F5 Fe1 K1 O1 Rb2 (I4mm, No. 107)
functional: r²SCAN+U shifted to the HSE06 gap
direct-transition absorption onset at α = 1 × 10⁴ cm⁻¹: 3.87 eV
theoretical optical absorption onset relative to E<sub>g</sub>: 0.26 eV
direct-transition absorption onset at α = 10 × 10⁴ cm⁻¹: 5.28 eV
α at 589 nm (direct transitions only): 0.00 per μm
maximum theoretical PV efficiency for a 0.5-micrometer-thick absorber (direct absorption only): 0.1 %

C14H26Cl4Hg2N2O4P2S2 (P-1)
functional: r²SCAN+rVV10 shifted to the HSE06 gap
direct-transition absorption onset at α = 1 × 10⁴ cm⁻¹: 3.58 eV
theoretical optical absorption onset relative to E<sub>g</sub>: 0.25 eV
direct-transition absorption onset at α = 10 × 10⁴ cm⁻¹: 4.66 eV
α at 589 nm (direct transitions only): 0.00 per μm
maximum theoretical PV efficiency for a 0.5-micrometer-thick absorber (direct absorption only): 1.1 %